Computed values

Formula & Space group & Functional & Result \\
\hline
C22H14N2 & P21/c & r2SCAN+rVV10 & unit cell volume 684.0 Å³; number of atoms in the cell 76; volume per atom 9.000 Å³ \\
TiTa3Nb4 & P4/mmm & HISS & conventional cell volume 143.0 Å³; number of atoms in the cell 8 \\
Fe$_{4}$Bi$_{3}$LaO$_{12}$ & Pm, #6 & r2SCAN+U & volume of the unit cell 241.8 Å³; number of formula units Z 1; volume per atom 12.09 Å³ \\
hexagonal tungsten mononitride & P$\bar{6}$m2, #187 & PBE & unit-cell volume 20.75 Å³; number of formula units Z 1 \\
CuCd$_{5}$ & P4/mmm, #123 & PBEsol & unit cell volume (Z = 1) 114.1 Å³ \\
monoclinic TaBiBa$_{2}$O$_{6}$ & - & r2SCAN & unit cell volume 315.4 Å³; number of formula units Z 2; volume per atom 15.77 Å³ \\
CdB$_{5}$O$_{7}$F$_{3}$ & Cmc2$_{1}$, #36 & r2SCAN & volume of the conventional unit cell (Z = 4) 643.2 Å³; volume per atom 10.05 Å³ \\
HgMgS$_{2}$ & P$\bar{4}$m2, #115 & PET-MAD-S 1.6 (machine-learned potential) & unit-cell volume 97.33 Å³; number of formula units Z 1; volume per atom 24.33 Å³ \\
K$_{3}$CsS$_{2}$ & P$\bar{4}$m2, #115 & HSE06 & unit cell volume 223.3 Å³; number of formula units Z 1 \\
Ga2Al3As5 & C2 & GFN1-xTB (tight binding) & conventional cell volume 451.6 Å³; number of formula units Z 2 \\
LaZn & Pm-3m & LDA & unit cell volume 48.24 Å³; number of atoms in the cell 2 \\
ZnCd$_{2}$Se$_{2}$S & Cm, #8 & r2SCAN & volume of the conventional unit cell 305.4 Å³; number of atoms in the cell 12 \\
Na2CdSiSeS3 & Cmm2 & HSE06 & cell volume 699.8 Å³; number of formula units Z 4; volume per atom 21.87 Å³ \\
NS & P21/c & HSE06+D3 & unit cell volume 145.7 Å³; number of atoms in the cell 8 \\
Ge$_{3}$Si & P3m1, #156 & r2SCAN+rVV10 & unit cell volume (4 atoms) 87.32 Å³; volume per atom 21.83 Å³ \\
CmFeC2 & Amm2 & r2SCAN & cell volume (8 atoms) 104.4 Å³; volume per atom 13.05 Å³ \\
InCdMg$_{6}$ & P4/mmm, #123 & MACE-MPA-0 (machine-learned potential) & unit cell volume 179.4 Å³; number of atoms in the cell 8; volume per atom 22.42 Å³ \\
Nb$_{2}$LiKO$_{6}$ & R32, #155 & PBEsol & unit cell volume (hexagonal axes) 356.2 Å³; number of atoms in the cell 30 \\
ScCu4Si2 & R-3m & r2SCAN & cell volume (hexagonal axes) 291.1 Å³; number of atoms in the cell 21 \\
AuCu3-type Pt$_{3}$Y & - & PBEsol & volume of the conventional unit cell 66.98 Å³; number of formula units Z 1 \\
TaMgSbO$_{6}$ & Pmn2$_{1}$, #31 & r2SCAN+rVV10 & conventional cell volume (36 atoms) 403.9 Å³ \\
RbErS$_{2}$O$_{8}$ & R32, #155 & r2SCAN & cell volume V (hexagonal axes, 36 atoms) 553.3 Å³ \\
Ra$_{5}$Te$_{4}$Se & I4/m, #87 & r2SCAN & cell volume V 927.4 Å³; number of atoms in the cell 20; volume per atom 46.37 Å³ \\
AgK$_{3}$Br$_{2}$ & I4/mmm, #139 & PBEsol & volume of the unit cell 440.9 Å³; number of atoms in the cell 12 \\